Computed values

| formula | symmetry | system | functional | result |
|---|---|---|---|---|
| (100) tetragonal ordered SnTe₀.₂Se₀.₈ surface | I4 | Se-terminated, with Sn beneath | r2SCAN+rVV10 | outward relaxation of surface Se atoms relative to the slab center -0.30 Å |
| (211) orthorhombic HoWB₄ surface | Pbam | HoWB₄-terminated, with HoWB₄ beneath | r²SCAN | outward relaxation of surface Ho atoms relative to the slab center 0.00 Å; outward relaxation of surface W atoms relative to the slab center -0.17 Å |
| (001) monoclinic silicon pyrophosphate surface | P2₁/c | O-terminated, with O beneath | r²SCAN | outward relaxation of surface O atoms relative to the slab center 0.16 Å |
| SrCu4SbP2 | P4/mmm | (102) surface, ending in Cu over P | r²SCAN | outward relaxation of surface Cu atoms relative to the slab center -2.21 Å |
| Na2PdF4 | P21/c | (11-1) surface, ending in F over F and F | r²SCAN | outward relaxation of surface F atoms relative to the slab center -0.23 Å |
| Y3Se4 | C2/m | (001) surface, ending in Se over Y | r2SCAN+rVV10 | outward relaxation of surface Se atoms relative to the slab center -0.03 Å |
| (001) orthorhombic SnBrCl surface | Pnma | Br-terminated, with Sn beneath | r2SCAN+rVV10 | outward relaxation of surface Br atoms relative to the slab center 0.10 Å |
| (201) orthorhombic YB₂C surface | Pbam | B-terminated, with B and Y beneath | r²SCAN | outward relaxation of surface B atoms relative to the slab center -0.55 Å |
| (321) α-cesium chloride surface | - | CsCl-terminated, with CsCl beneath | r2SCAN+rVV10 | outward relaxation of surface Cs atoms relative to the slab center -0.01 Å; outward relaxation of surface Cl atoms relative to the slab center -0.01 Å |
| Sc4Pd2AuZn | R-3m | (0001) surface, ending in half a plane of Au over Sc | r²SCAN | outward relaxation of surface Au atoms relative to the slab center -0.31 Å |